DFT results

According to r²SCAN with HSE06 band edges, Al on Mg's site in Mg3BiN (space group Pm-3m) (in the growth that favours it most) has a defect formation energy ΔH<sub>D</sub>,q (q = +1, E<sub>F</sub> = E<sub>V</sub>) of 1.18 eV and a defect formation energy ΔH<sub>D</sub>,q (q = 0, E<sub>F</sub> = E<sub>V</sub>) of 2.44 eV.

At the r²SCAN with HSE06 band edges level, a zirconium-on-yttrium substitution in tetragonal YNbO<sub>4</sub> (space group #88) (growth conditions giving the lowest defect formation energy) (remark: further charges may be stable) shows a defect formation energy ΔH<sub>D</sub>,q (q = +1, E<sub>F</sub> = E<sub>V</sub>) of -3.73 eV and a defect formation energy ΔH<sub>D</sub>,q (q = 0, E<sub>F</sub> = E<sub>V</sub>) of 0.65 eV.

According to r²SCAN+rVV10 with HSE06 band edges, a lithium-on-tin substitution in SnO (space group #31) (growth conditions giving the lowest defect formation energy) (remark: further charges may be stable) has a defect formation energy ΔH<sub>D</sub>,q (q = +1, E<sub>F</sub> = E<sub>V</sub>) of 1.70 eV and a defect formation energy ΔH<sub>D</sub>,q (q = -1, E<sub>F</sub> = E<sub>V</sub>) of 1.89 eV.

According to r²SCAN with HSE06 band edges, a magnesium-on-lithium substitution in antifluorite Li<sub>2</sub>O (growth conditions giving the lowest defect formation energy) (remark: further charges may be stable) has a defect formation energy ΔH<sub>D</sub>,q (q = +1, E<sub>F</sub> = E<sub>V</sub>) of -3.05 eV.

At the r²SCAN with HSE06 band edges level, a hydrogen interstitial in MgSc<sub>2</sub>S<sub>4</sub> thiospinel (growth conditions giving the lowest defect formation energy) shows a defect formation energy ΔH<sub>D</sub>,q (q = +1, E<sub>F</sub> = E<sub>V</sub>) of 0.10 eV and a defect formation energy ΔH<sub>D</sub>,q (q = -1, E<sub>F</sub> = E<sub>V</sub>) of 4.34 eV.

At the r²SCAN with HSE06 band edges level, a lithium interstitial in Na<sub>2</sub>CuH<sub>3</sub> (space group #64) (assuming phase equilibrium with the bulk decomposition products) (remark: further charges may be stable) shows a defect formation energy ΔH<sub>D</sub>,q (q = +1, E<sub>F</sub> = E<sub>V</sub>) of -0.57 eV.

At the r²SCAN with HSE06 band edges level, In on Zn's site in alpha-ZnP2O6 (space group C2/c) (in the growth that favours it most) (remark: further charges may be stable) shows a defect formation energy ΔH<sub>D</sub>,q (q = +1, E<sub>F</sub> = E<sub>V</sub>) of -3.37 eV, a defect formation energy ΔH<sub>D</sub>,q (q = 0, E<sub>F</sub> = E<sub>V</sub>) of 2.46 eV and a defect formation energy ΔH<sub>D</sub>,q (q = -1, E<sub>F</sub> = E<sub>V</sub>) of 8.21 eV.

According to r²SCAN with HSE06 band edges, a chlorine-on-oxygen substitution in GaVO<sub>4</sub> (space group #12) (4i, frac. coords. 0.14 0 1.0, growth conditions minimizing the defect's E<sub>form</sub>) (remark: further charges may be stable) has a defect formation energy ΔH<sub>D</sub>,q (q = +1, E<sub>F</sub> = E<sub>V</sub>) of -0.60 eV and a defect formation energy ΔH<sub>D</sub>,q (q = 0, E<sub>F</sub> = E<sub>V</sub>) of 1.89 eV.

According to r²SCAN with HSE06 band edges, a lithium-on-cadmium substitution in ordered Cd<sub>0.75</sub>Zn<sub>0.25</sub>O (space group #31) (4b site (0.25, 0.33, 0.5), under growth conditions most favorable to the defect) has a defect formation energy ΔH<sub>D</sub>,q (q = +1, E<sub>F</sub> = E<sub>V</sub>) of 1.73 eV, a defect formation energy ΔH<sub>D</sub>,q (q = 0, E<sub>F</sub> = E<sub>V</sub>) of 1.80 eV and a defect formation energy ΔH<sub>D</sub>,q (q = -1, E<sub>F</sub> = E<sub>V</sub>) of 1.98 eV.

At the r²SCAN+rVV10 with HSE06 band edges level, a lithium-on-cadmium substitution in Mg<sub>2</sub>CdTe<sub>3</sub> (space group #9) (growth conditions giving the lowest defect formation energy) (remark: further charges may be stable) shows a defect formation energy ΔH<sub>D</sub>,q (q = +1, E<sub>F</sub> = E<sub>V</sub>) of 1.22 eV, a defect formation energy ΔH<sub>D</sub>,q (q = 0, E<sub>F</sub> = E<sub>V</sub>) of 0.99 eV and a defect formation energy ΔH<sub>D</sub>,q (q = -1, E<sub>F</sub> = E<sub>V</sub>) of 1.55 eV.

At the r²SCAN with HSE06 band edges level, a chlorine-on-oxygen substitution in calcium titanate-type MgAl<sub>2</sub>O<sub>4</sub> (Wyckoff position 4c at (0, 0.45, 0.25), growth conditions giving the defect its lowest formation energy) (remark: further charges may be stable) shows a defect formation energy ΔH<sub>D</sub>,q (q = +1, E<sub>F</sub> = E<sub>V</sub>) of -0.87 eV and a defect formation energy ΔH<sub>D</sub>,q (q = -1, E<sub>F</sub> = E<sub>V</sub>) of 13.91 eV.

At the r²SCAN with HSE06 band edges level, a vanadium-on-calcium substitution in orthorhombic Ca<sub>3</sub>AsN (Wyckoff position 4c at (0.01, 0.25, 0.04), growth conditions giving the defect its lowest formation energy) shows a defect formation energy ΔH<sub>D</sub>,q (q = +1, E<sub>F</sub> = E<sub>V</sub>) of 0.63 eV, a defect formation energy ΔH<sub>D</sub>,q (q = 0, E<sub>F</sub> = E<sub>V</sub>) of 1.94 eV and a defect formation energy ΔH<sub>D</sub>,q (q = -1, E<sub>F</sub> = E<sub>V</sub>) of 3.98 eV.

According to r²SCAN with HSE06 band edges, a boron-site vacancy in Ra<sub>2</sub>B<sub>5</sub>O<sub>9</sub>I (space group #34) (Wyckoff position 4c at (0.26, 0.99, 0.13), growth conditions giving the defect its lowest formation energy) (remark: further charges may be stable) has a defect formation energy ΔH<sub>D</sub>,q (q = +3, E<sub>F</sub> = E<sub>V</sub>) of 4.54 eV, a defect formation energy ΔH<sub>D</sub>,q (q = +2, E<sub>F</sub> = E<sub>V</sub>) of 3.88 eV, a defect formation energy ΔH<sub>D</sub>,q (q = +1, E<sub>F</sub> = E<sub>V</sub>) of 4.49 eV, a defect formation energy ΔH<sub>D</sub>,q (q = 0, E<sub>F</sub> = E<sub>V</sub>) of 6.08 eV, a defect formation energy ΔH<sub>D</sub>,q (q = -1, E<sub>F</sub> = E<sub>V</sub>) of 7.83 eV and a defect formation energy ΔH<sub>D</sub>,q (q = -2, E<sub>F</sub> = E<sub>V</sub>) of 10.88 eV.

According to r²SCAN with HSE06 band edges, a cobalt-site vacancy in YCo<sub>3</sub>O<sub>6</sub> (space group #12) (2d position, fractional coordinates 0, 0.5, 0.5, host decomposition products as atomic reservoirs) (remark: further charges may be stable) has a defect formation energy ΔH<sub>D</sub>,q (q = -3, E<sub>F</sub> = E<sub>V</sub>) of 9.49 eV.

According to r²SCAN+rVV10 with HSE06 band edges, a vanadium-on-antimony substitution in kermesite (Sb<sub>2</sub>OS<sub>2</sub>) (space group #2) (2i, frac. coords. 0.04 0.67 0.13, growth conditions minimizing the defect's E<sub>form</sub>) (remark: further charges may be stable) has a defect formation energy ΔH<sub>D</sub>,q (q = 0, E<sub>F</sub> = E<sub>V</sub>) of 2.13 eV.

According to r²SCAN+rVV10 with HSE06 band edges, Cl on S's site in KNdS2 (space group R-3m) (in the growth that favours it most) has a defect formation energy ΔH<sub>D</sub>,q (q = +1, E<sub>F</sub> = E<sub>V</sub>) of -1.98 eV and a defect formation energy ΔH<sub>D</sub>,q (q = 0, E<sub>F</sub> = E<sub>V</sub>) of 1.09 eV.

According to r²SCAN+rVV10 with HSE06 band edges, interstitial C in zinc-blende InP (space group F-43m) (in the growth that favours it most) has a defect formation energy ΔH<sub>D</sub>,q (q = -2, E<sub>F</sub> = E<sub>V</sub>) of 7.91 eV.

At the r²SCAN with HSE06 band edges level, a hydrogen interstitial in V<sub>2</sub>WO<sub>8</sub> (space group #8) (growth conditions giving the lowest defect formation energy) (remark: further charges may be stable) shows a defect formation energy ΔH<sub>D</sub>,q (q = +1, E<sub>F</sub> = E<sub>V</sub>) of -2.26 eV and a defect formation energy ΔH<sub>D</sub>,q (q = 0, E<sub>F</sub> = E<sub>V</sub>) of 0.18 eV.

At the r²SCAN+rVV10 with HSE06 band edges level, a bismuth-site vacancy in BiSbTe<sub>3</sub> (space group #160) (growth conditions giving the lowest defect formation energy) (remark: further charges may be stable) shows a defect formation energy ΔH<sub>D</sub>,q (q = +1, E<sub>F</sub> = E<sub>V</sub>) of 0.98 eV and a defect formation energy ΔH<sub>D</sub>,q (q = -3, E<sub>F</sub> = E<sub>V</sub>) of 1.22 eV.

According to r²SCAN with HSE06 band edges, an aluminum-on-tin substitution in Ti<sub>3</sub>Sn<sub>7</sub>O<sub>20</sub> (space group #65) (Wyckoff position 2c at (0.5, 0, 0.5), growth conditions giving the defect its lowest formation energy) (remark: further charges may be stable) has a defect formation energy ΔH<sub>D</sub>,q (q = -1, E<sub>F</sub> = E<sub>V</sub>) of 2.50 eV.

At the r²SCAN+rVV10 with HSE06 band edges level, an Al_Sn center in monoclinic Cu2HgSnTe2Se2 (space group C2) (in the growth that favours it most) shows a defect formation energy ΔH<sub>D</sub>,q (q = 0, E<sub>F</sub> = E<sub>V</sub>) of 0.71 eV and a defect formation energy ΔH<sub>D</sub>,q (q = -1, E<sub>F</sub> = E<sub>V</sub>) of 0.75 eV.

At the r²SCAN+rVV10 with HSE06 band edges level, Sb on Bi's site in BiSb3Te6 (space group R-3m) (in the growth that favours it most) shows a defect formation energy ΔH<sub>D</sub>,q (q = 0, E<sub>F</sub> = E<sub>V</sub>) of -0.06 eV.

At the r²SCAN with HSE06 band edges level, a nitrogen-on-phosphorus substitution in β-RuP<sub>4</sub> (2i, frac. coords. 0.27 0.43 0.45, growth conditions minimizing the defect's E<sub>form</sub>) (remark: further charges may be stable) shows a defect formation energy ΔH<sub>D</sub>,q (q = +2, E<sub>F</sub> = E<sub>V</sub>) of 1.51 eV, a defect formation energy ΔH<sub>D</sub>,q (q = 0, E<sub>F</sub> = E<sub>V</sub>) of 1.87 eV, a defect formation energy ΔH<sub>D</sub>,q (q = -1, E<sub>F</sub> = E<sub>V</sub>) of 3.46 eV and a defect formation energy ΔH<sub>D</sub>,q (q = -2, E<sub>F</sub> = E<sub>V</sub>) of 5.77 eV.

At the r²SCAN with HSE06 band edges level, a cobalt-on-aluminum substitution in Sr<sub>3</sub>Al<sub>2</sub>P<sub>4</sub> (space group #15) (growth conditions giving the lowest defect formation energy) shows a defect formation energy ΔH<sub>D</sub>,q (q = -3, E<sub>F</sub> = E<sub>V</sub>) of 6.21 eV.

At the r²SCAN with HSE06 band edges level, a strontium-site vacancy in Ba<sub>3</sub>SrSb<sub>2</sub>O<sub>9</sub> (space group #2) (1b site (0, 0, 0.5), under growth conditions most favorable to the defect) shows a defect formation energy ΔH<sub>D</sub>,q (q = +4, E<sub>F</sub> = E<sub>V</sub>) of 0.00 eV, a defect formation energy ΔH<sub>D</sub>,q (q = +3, E<sub>F</sub> = E<sub>V</sub>) of 0.62 eV, a defect formation energy ΔH<sub>D</sub>,q (q = +2, E<sub>F</sub> = E<sub>V</sub>) of 1.53 eV, a defect formation energy ΔH<sub>D</sub>,q (q = +1, E<sub>F</sub> = E<sub>V</sub>) of 2.50 eV, a defect formation energy ΔH<sub>D</sub>,q (q = -1, E<sub>F</sub> = E<sub>V</sub>) of 4.70 eV and a defect formation energy ΔH<sub>D</sub>,q (q = -2, E<sub>F</sub> = E<sub>V</sub>) of 6.07 eV.

According to r²SCAN+rVV10 with HSE06 band edges, N on Se's site in PdGeSeS2 (space group C2/m) (in the growth that favours it most) has a defect formation energy ΔH<sub>D</sub>,q (q = +1, E<sub>F</sub> = E<sub>V</sub>) of 3.18 eV, a defect formation energy ΔH<sub>D</sub>,q (q = 0, E<sub>F</sub> = E<sub>V</sub>) of 3.25 eV and a defect formation energy ΔH<sub>D</sub>,q (q = -1, E<sub>F</sub> = E<sub>V</sub>) of 4.58 eV.

At the r²SCAN with HSE06 band edges level, a nitrogen-site vacancy in Al<sub>5</sub>C<sub>3</sub>N (space group #186) (growth conditions giving the lowest defect formation energy) (remark: further charges may be stable) shows a defect formation energy ΔH<sub>D</sub>,q (q = +1, E<sub>F</sub> = E<sub>V</sub>) of 0.43 eV.

According to r²SCAN with HSE06 band edges, interstitial indium in wolframite-type InVO<sub>4</sub> (growth conditions giving the lowest defect formation energy) (remark: further charges may be stable) has a defect formation energy ΔH<sub>D</sub>,q (q = +3, E<sub>F</sub> = E<sub>V</sub>) of -3.74 eV.

At the r²SCAN with HSE06 band edges level, Sn on Zn's site in chalcopyrite ZnSnP2 (space group I-42d) (in the growth that favours it most) shows a defect formation energy ΔH<sub>D</sub>,q (q = +2, E<sub>F</sub> = E<sub>V</sub>) of -0.79 eV, a defect formation energy ΔH<sub>D</sub>,q (q = +1, E<sub>F</sub> = E<sub>V</sub>) of 0.60 eV, a defect formation energy ΔH<sub>D</sub>,q (q = 0, E<sub>F</sub> = E<sub>V</sub>) of 2.04 eV, a defect formation energy ΔH<sub>D</sub>,q (q = -1, E<sub>F</sub> = E<sub>V</sub>) of 3.81 eV and a defect formation energy ΔH<sub>D</sub>,q (q = -2, E<sub>F</sub> = E<sub>V</sub>) of 5.52 eV.

According to r²SCAN with HSE06 band edges, Ge on La's site in LaGeBO5 (space group P31) (in the growth that favours it most) has a defect formation energy ΔH<sub>D</sub>,q (q = +1, E<sub>F</sub> = E<sub>V</sub>) of 1.42 eV, a defect formation energy ΔH<sub>D</sub>,q (q = 0, E<sub>F</sub> = E<sub>V</sub>) of 3.64 eV and a defect formation energy ΔH<sub>D</sub>,q (q = -1, E<sub>F</sub> = E<sub>V</sub>) of 5.43 eV.

According to r²SCAN with HSE06 band edges, N on S's site in AgAlSeS (space group Cc) (in the growth that favours it most) (remark: further charges may be stable) has a defect formation energy ΔH<sub>D</sub>,q (q = 0, E<sub>F</sub> = E<sub>V</sub>) of 2.62 eV and a defect formation energy ΔH<sub>D</sub>,q (q = -1, E<sub>F</sub> = E<sub>V</sub>) of 3.32 eV.

According to r²SCAN+rVV10 with HSE06 band edges, N on Se's site in Ag3SbSe2S2 (space group C2) (in the growth that favours it most) has a defect formation energy ΔH<sub>D</sub>,q (q = +1, E<sub>F</sub> = E<sub>V</sub>) of 4.39 eV, a defect formation energy ΔH<sub>D</sub>,q (q = 0, E<sub>F</sub> = E<sub>V</sub>) of 3.75 eV and a defect formation energy ΔH<sub>D</sub>,q (q = -1, E<sub>F</sub> = E<sub>V</sub>) of 4.32 eV.